According to r2SCAN, MgBeIn2Te5 in P3m1 has a unit cell volume of 290.5 Å³, a number of formula units Z of 1 and a volume per atom of 32.28 Å³.

According to optB88-vdW, Ti3RuOs2 in P-3m1 has a unit cell volume of 88.56 Å³ and a number of atoms in the cell of 6.

At the HSE06 level, triclinic SnInCuTe2Se2 in P1, no. 1 shows a conventional cell volume of 211.7 Å³, a number of atoms in the cell of 7 and a volume per atom of 30.24 Å³.

At the PET-MAD-S 1.6+D3(BJ) (machine-learned potential) level, orthorhombic ZnHg2PbTe4 in Pmm2, no. 25 shows a unit cell volume (8 atoms) of 283.3 Å³ and a volume per atom of 35.41 Å³.

At the r2SCAN level, orthorhombic GaTlO2 in Ima2, no. 46 shows a unit cell volume of 251.2 Å³ and a number of atoms in the cell of 16.

According to PET-MAD-S 1.6+D3(BJ) (machine-learned potential), tetragonal LaOF in P4/nmm has a unit-cell volume of 92.86 Å³ and a number of atoms in the cell of 6.

According to SevenNet-0 (machine-learned potential), Y3InS6 in R3 has a cell volume V (hexagonal axes) of 751.1 Å³ and a number of formula units Z of 3.

At the r2SCAN level, cubic Pt4Cu3CaO12 in Im-3, no. 204 shows a volume of the conventional unit cell (40 atoms) of 422.4 Å³.